formula, space group, system, method, remark, result
Ga2AsP/Si0.1Zr0.9O2 interface, -, -, r2SCAN, a learned potential made the glass; this method failed its lab check, insulator density 4.915 g/cm³; insulator's optical permittivity 4.237
orthorhombic Br4LiNp, "Imma, #74", -, r²SCAN+rVV10 shifted to the HSE06 gap, -, refractive index at long wavelengths 1.84; electronic permittivity 3.37; refractive index at 589 nm 1.88; birefringence at long wavelengths 0.078; birefringence at 589 nm 0.095; Abbe number 28
monoclinic As2Pd, "C2/c, #15", -, r2SCAN, -, highest phonon frequency 283 cm-1; mean phonon frequency 179 cm-1; Debye temperature of the mean phonon frequency 344 K; widest phonon gap 0 cm-1; zero point energy 33.4 meV/atom; isochoric specific heat at 298 K 0.272 J/(g K)
trigonal As2C2TaTi3, "P3m1, #156", -, r2SCAN, -, mean Bader charge (Ti) 1.60 e; mean Bader charge (Ta) 1.64 e; mean Bader charge (C) -2.01 e; mean Bader charge (As) -1.20 e
(010)-oriented monoclinic Au5Ba5Sr surface, "C2/m, #12", "top layer Au5Ba5Sr, then Au5Ba5Sr", r2SCAN, -, outer atoms move out from slab middle (Au) -0.03 Å; outer atoms move out from slab middle (Sr) -0.27 Å
monoclinic C7H7AgO3S, "P2_1/c, #14", -, r²SCAN+rVV10, -, hole density of states mass 5.3 m_e; effective density of valence states at 300 K 3.1e+20 per cm³; distance to the next valence band 0.03 eV
CaHfAu2, P4/mmm, -, r2SCAN, -, field gradient Vzz (Ca) -2.25 ×10²¹ V/m²; field gradient's asymmetry (Ca) 0.00; quadrupole coupling size (Ca) 2.22 MHz; highest NQR line (Ca) 0.477 MHz; field gradient's asymmetry (Hf) 0.00
La3Au4In7, C2/m, -, r2SCAN, -, shear modulus 35.1 GPa; Young's modulus 91.6 GPa; Poisson ratio 0.30; density 9.78 g/cm³; hydrostatic bulk modulus 77.7 GPa; universal anisotropy index 0.31